Calculated properties

orthorhombic Co5Ge (No. 65); DFT-r2SCAN; net moment m per formula unit 8.53 Bohr magnetons
tetragonal Cr3MnAl2 (No. 99); DFT-r2SCAN; total spin moment 0.7 μB/formula unit